Q: What does DFT-PBEsol give for ordered ZnSn0.75Si0.25P2 (C2)?
A: The hole effective mass (harmonic mean over directions) is 0.200 m_0 and the mixing enthalpy with respect to I-42d ZnSnP2 and I-42d ZnSiP2 is 12.6 meV/atom.

Task: estimate the optB88-vdW result for hexagonal Be3N2 (+3% biaxial strain in the (0001) plane, other dimensions held).
Answer: hole effective mass (harmonic mean over directions) 0.796 m_0, energy difference ΔE with respect to the unstrained lattice 21.01 meV/atom and average in-plane stress (σ_xx + σ_yy)/2 (tensile > 0) 15.47 GPa

Q: What does vdW-DF-C09 give for LaBi2O4Cl (P4/mmm)?
A: The hole effective mass (harmonic mean over directions) is 1.017 m_0.

Task: estimate the DFT (LDA) result for InRhZrMg (F-43m).
Answer: hole effective mass (harmonic mean over directions) 0.772 m_0, isotropic shear modulus μ (Hill approximation) 53.89 GPa, Hill-averaged Young's modulus 143.2 GPa, elastic modulus C11 170.1 GPa and elastic modulus C12 123.9 GPa

Q: What does DFT-PBEsol give for SnZnCdMgS4 (I-4)?
A: The hole effective mass (harmonic mean over directions) is 0.694 m_0.

Task: estimate the DFT-r2SCAN result for SrPbTeO6 (P312).
Answer: hole effective mass (harmonic mean over directions) 4.581 m_0

Q: What does HSE06+D3 give for C2Cl16Si6 (P-1) (at 4.5 GPa) (remark: doubtful)?
A: The hole effective mass (harmonic mean over directions) is 2.309 m_0.

Q: What does DFT-r2SCAN give for ordered Na0.5Li0.5BC (P-3m1) (1 + 1 superlattice) (remark: doubtful)?
A: The hole effective mass (harmonic mean over directions) is 0.552 m_0.

Task: estimate the DFT-PBEsol result for Cs2MgCrH6 (P-3m1) (remark: doubtful: the gap is so narrow that the bands may be inverted).
Answer: hole effective mass (harmonic mean over directions) 2.532 m_0

Task: estimate the GLLB-SC result for Ga2AlN3 (Cmc21) (-3% uniaxial strain along [001]).
Answer: hole effective mass (harmonic mean over directions) 0.607 m_0

Task: estimate the r2SCAN+D3(BJ) result for ordered Ge0.4Sn0.6S1.2Se0.8 (P3m1).
Answer: hole effective mass (harmonic mean over directions) 0.529 m_0

Q: What does optB88-vdW give for ordered Cs0.4Rb0.6H (C2/m) (remark: doubtful)?
A: The hole effective mass (harmonic mean over directions) is 1.139 m_0.

Task: estimate the DFT-r2SCAN result for CaSrBaS3 (C2/m).
Answer: hole effective mass (harmonic mean over directions) 0.584 m_0, maximum zone-centre phonon frequency ω_max of the modelled cell 286.3 cm-1 and mixing enthalpy with respect to P-3m1 Ba2CaS3 and P-3m1 Sr2CaS3 14.97 meV/atom

Task: estimate the DFT (LDA) result for MoZnSrBaO6 (F-43m) (remark: doubtful).
Answer: hole effective mass (harmonic mean over directions) 0.722 m_0

Task: estimate the DFT (LDA) result for W2MoS5Te (P3m1).
Answer: hole effective mass (harmonic mean over directions) 1.028 m_0

Q: What does DFT-r2SCAN give for InCs2Sb (P21/m) (-1% uniaxial strain along [010])?
A: The hole effective mass (harmonic mean over directions) is 1.238 m_0, the energy difference ΔE with respect to the unstrained lattice is 0.425 meV/atom and the uniaxial stress σ (positive in tension) is -0.277 GPa.